Q: What does G0W0 from r2SCAN, before the exciton give for polar orthorhombic HfO2 (Pca2_1)?
A: The calculated band gap by G0W0, before the exciton is 6.52 eV.

Q: What does r2SCAN and r2SCAN+rVV10 give for Mo3Se2S4 (P-6m2)?
A: The refractive indices for light polarised (across c) is 3.846 and the refractive indices for light polarised (along c) is 2.309.

Task: estimate the r2SCAN and r2SCAN+rVV10 result for beta-K2Te2 (P6_3/mmc).
Answer: static permittivity 7

Task: estimate the AMSET without the carriers' screening of phonons (r2SCAN's bands fitted to HSE06's, with spin-orbit coupling) result for Ru2TiSi (Fm-3m).
Answer: mobility of holes at 900 K by AMSET 106 cm²/(V s), peak power factor with holes at 900 K by AMSET 54.0 μW/(cm K²), Seebeck coefficient with 10¹⁹ holes per cm³ at 900 K by AMSET 348 μV/K, peak figure of merit with holes at 900 K for an assumed lattice 1.58, mobility of holes at 900 K by AMSET along the second-best axis 106 cm²/(V s) and rate at which polar phonons scatter holes in the pure crystal at 900 K 52.3 per ps

Task: estimate the r²SCAN result for Hf2Nb3Ga4 (P2_1/c).
Answer: calculated band gap with spin-orbit coupling 0.00 eV

Q: What does r²SCAN give for Y4Ru3Pd (P4/mmm)?
A: The nearest neighbours (Y–Ru) is 2.90 Å and the nearest neighbours (Y–Pd) is 3.01 Å.

Q: What does HSE give for Si2S (Cmcm) (at 2 GPa)?
A: The calculated band gap is 0.5 eV.

Task: estimate the r²SCAN result for CaCuAu (C2/m).
Answer: states at the Fermi level per eV per atom of its element (Ca 3d) 0.30, states at the Fermi level per eV per atom of its element (Cu 3d) 0.065 and states at the Fermi level per eV per atom of its element (Au 5d) 0.043

Task: estimate the perturbation theory (r2SCAN) result for defect chalcopyrite CdIn2Te4 (I-4).
Answer: electronic permittivity, as AMSET was given it 8.5

Task: estimate the r²SCAN result for Hf6GaSn (Pm-3).
Answer: shear modulus 60.0 GPa, Young's modulus 153 GPa, Poisson ratio 0.28, density 12.5 g/cm³, hydrostatic bulk modulus 116 GPa and universal anisotropy index 0.53

Task: estimate the HSE result for K2PbNiO4 (C2).
Answer: sizes of the largest moments within atomic spheres (Ni) 1.64 μB

Q: What does r²SCAN give for AcRePO (P4/nmm)?
A: The electrons per atom (filled shells, Ac 6d) is 1.4, the band centre from the Fermi level (filled shells, Ac 6d) is -3.78 eV, the electrons per atom (filled shells, Ac 5f) is 0.5, the band centre from the Fermi level (filled shells, Ac 5f) is -3.23 eV, the electrons per atom (filled shells, Re 5d) is 6.1 and the band centre from the Fermi level (filled shells, Re 5d) is -2.68 eV.

Q: What does r2SCAN with HSE06 band edges give for N replacing C in Be2C (Fm-3m) (in the growth that favours it most)?
A: The formation energy with Fermi level at valence band top (charge +1) is 0.19 eV and the formation energy with Fermi level at valence band top (charge 0) is 2.09 eV.

Q: What does r²SCAN give for Ca2ErTaO6 (R3)?
A: The density is 6.42 g/cm³ and the energy above competing phases is 21 meV/atom.

Q: What does r2SCAN+rVV10 give for CuAu-ordered CuAlSe2 (P-4m2)?
A: The elastic constant (C11) is 118 GPa, the elastic constant (C12) is 15.6 GPa, the elastic constant (C13) is 14.8 GPa, the elastic constant (C33) is 25.2 GPa, the elastic constant (C44) is 13.7 GPa and the elastic constant (C66) is 10.8 GPa.

Q: What does HSE give for C28H18N6O10Zn2 (P-1)?
A: The calculated band gap is 3.2 eV.

Q: What does r²SCAN give for Cr2Ni6Pd (C2/m)?
A: The energy of formation is 0.0 eV per atom.

Task: estimate the r²SCAN result for Ni2Pd6Au3 (P-1).
Answer: plasma frequency 4.33 eV, rms Fermi velocity 4.31 ×10⁵ m/s, resistivity times mean free path 14.4 ×10⁻¹⁶ Ω m², lowest plasma frequency 3.90 eV, highest plasma frequency 4.75 eV and resistivity times mean free path along best axis 12.0 ×10⁻¹⁶ Ω m²

Q: What does r²SCAN give for Ba7Pt(BO3)6 (R-3) (at 600 K)?
A: The lattice thermal conductivity within one 100 nm grain (a) is 0.83 W/(m K), the lattice thermal conductivity within one 100 nm grain (b) is 0.83 W/(m K) and the lattice thermal conductivity within one 100 nm grain (c) is 0.94 W/(m K).

Task: estimate the r2SCAN+rVV10 result for BaZn2Bi2 (Pnma).
Answer: field gradient Vzz (Ba) 2.79 ×10²¹ V/m², field gradient's asymmetry (Ba) 0.51, quadrupole coupling size (Ba) 15.9 MHz and highest NQR line (Ba) 8.30 MHz

Q: What does r2SCAN with HSE06's shift give for As21Se67S12 glass (remark: a learned potential made the glass; this method failed a lab check: Tauc gap, between like materials)?
A: The calculated Tauc gap is 1.593 eV.

Task: estimate the GGA-PBEsol result for a (111)-oriented surface of ScHfCu4 (P4/mmm).
Answer: surface energy 1.8 J/m²

Task: estimate the r2SCAN with spin–orbit coupling result for C8H13NO3S (P2_1).
Answer: valence spin splitting 0.00 meV and conduction spin splitting 0.00 meV

Q: What does r²SCAN give for LaNiSi (P6_3/mmc)?
A: The states at the Fermi level is 0.89 per eV per atom.